Computed values

compound, symmetry, system, theory, result
Hf5Mn4Ru, "P4/mmm, No. 123", -, DFT-LDA, electronic density of states near the Fermi level (within about 0.2 eV) 1.079 states/eV per atom; spin polarization around the Fermi energy -4.35 %; largest on-site spin moment 0.178 Bohr magnetons
W2NiAg, "Pmm2, No. 25", at 4 GPa, DFT-LDA, electronic density of states near the Fermi level (within about 0.2 eV) 0.714 states/eV per atom; mean Fermi speed 3.610 10⁵ m/s
BiGeTe2, R-3m, -, optB86b-vdW, electronic density of states near the Fermi level (within about 0.2 eV) 0.533 states/eV per atom; mean Fermi speed 9.232 10⁵ m/s
ScAuIn5, "P4/mmm, No. 123", -3% uniaxial strain along [001], DFT-LDA, electronic density of states near the Fermi level (within about 0.2 eV) 0.465 states/eV per atom